Calculated properties

SrZrF6 (Cmme) by DFT (r2SCAN) -> unit cell volume (Z = 4) 440.6 Å³
Y4PtGa3 (Imm2) by PET-MAD-S 1.6 (machine-learned potential) -> unit cell volume (16 atoms) 375.9 Å³
PuAl3 (Pm-3m) by TM -> unit cell volume 73.74 Å³, number of formula units Z 1
Hf2C (P-31m) by hybrid DFT (HSE06) -> unit cell volume (9 atoms) 145.7 Å³
CaRhGeH (P4/nmm) by DFT (PBE) -> unit cell volume (Z = 2) 130.7 Å³, volume per atom 16.34 Å³
V3Te (Pm-3n) by WC -> unit cell volume 116.7 Å³, number of atoms in the cell 8
Cs3TaO4 (I-42m) by hybrid DFT (HSE06) -> unit cell volume 447.0 Å³, number of formula units Z 2
K2Pb3(CO3)3F2 (P6_3/mmc) by r2SCAN+rVV10 -> unit cell volume 553.7 Å³, number of formula units Z 2
MgGe2F6 (Pmn2_1) by r2SCAN+rVV10 -> unit cell volume (Z = 2) 253.4 Å³
β-Nb2N (P-31m) by MACE-MPA-0 (machine-learned potential) -> unit cell volume 124.4 Å³, number of atoms in the cell 9
4H-PbI2 (P63mc) by rev-vdW-DF2 -> unit cell volume (6 atoms) 256.9 Å³
LuAuBi (Pnma) by DFT (r2SCAN) -> unit cell volume (12 atoms) 299.6 Å³
Ru3O8 (P21/c) by DFT (r2SCAN) -> unit cell volume (22 atoms) 236.5 Å³
W4Be2C5 (R-3m) by DFT (r2SCAN) -> unit cell volume (hexagonal axes) 306.9 Å³, number of atoms in the cell 33, volume per atom 9.300 Å³
Cd4Hg2Se2Te3S (C2) by Stillinger-Weber (force field) -> unit cell volume (Z = 2) 726.4 Å³
Sr8Ca2Ag (Immm) by DFT (r2SCAN) -> unit cell volume 1086 Å³, number of atoms in the cell 22
Ba2PbUO6 (Fm-3m) by DFT (r2SCAN) -> unit cell volume 719.6 Å³, number of atoms in the cell 40
Ir7Pt (Fmm2) by PET-OMat-S (machine-learned potential) -> unit cell volume (Z = 4) 470.7 Å³, volume per atom 14.71 Å³
YHfIr2 (P4/mmm) by DFT (r2SCAN) -> unit cell volume 74.74 Å³, number of formula units Z 1
TmMg4Ir4 (I4/m) by DFT (r2SCAN) -> unit cell volume 309.8 Å³, number of formula units Z 2, volume per atom 17.21 Å³
CoNiGeSi (P2_1) by PET-OMat-S (machine-learned potential) -> unit cell volume 95.63 Å³, number of formula units Z 2
BaZnGe (Cmcm) by hybrid DFT (HSE06) -> unit cell volume 335.8 Å³, number of atoms in the cell 12
Ag2GaAlO4 (P-3m1) by DFT (PBE) -> unit cell volume 95.47 Å³, number of formula units Z 1
ZrAgCu4 (F-43m) by hybrid DFT (HSE06) -> unit cell volume (24 atoms) 341.6 Å³, volume per atom 14.23 Å³